Calculated properties

PBEsol+DMFT at 600 K with a fixed double counting, paramagnetic gives MnGaAl2 in No. 139 a band gap of the paramagnetic state from DMFT of 0.0 eV, a highest DMFT-calculated instantaneous local moment along the quantization axis of 2.66 μ_B and a local magnetic moment at long times in dynamical mean-field theory of 2.08 μ_B.
PBEsol+DMFT at 600 K with a fixed double counting, paramagnetic predicts that TiGaGe in No. 63 has a band gap of the paramagnetic state from DMFT of 0.0 eV, a mass renormalisation factor within DMFT of 1.16, a γ per formula unit (DMFT) of 4.4 mJ/(mol K²), a highest DMFT-calculated instantaneous local moment along the quantization axis of 1.64 μ_B and a largest screened local moment along one axis from paramagnetic DMFT of 0.14 μ_B.
r2SCAN+DMFT at 600 K with a fixed double counting, paramagnetic predicts that Ba2NbMoO6 in No. 221 (double counting: fixed, bands: r2scan, kelvin: 600) has a band gap of the paramagnetic state from DMFT of 0.0 eV, a largest screened local moment along one axis from paramagnetic DMFT of 1.85 μ_B and a highest DMFT-calculated instantaneous local moment along the quantization axis of 2.36 μ_B.
PBEsol+DMFT at 600 K with a fixed double counting, paramagnetic gives Fe2NiB in No. 62 a band gap of the paramagnetic state from DMFT of 0.0 eV, a mass renormalisation factor within DMFT of 2.60, a γ per formula unit (DMFT) of 50.5 mJ/(mol K²), a highest DMFT-calculated instantaneous local moment along the quantization axis of 2.11 μ_B and a largest screened local moment along one axis from paramagnetic DMFT of 1.24 μ_B.